Simulation summary

Within DFT-r2SCAN, CrNiTi₂ in Fm3̄m, #225 is found to have a real part of the dielectric function at 633 nm of -1.5 and an ε″(633 nm) of 22.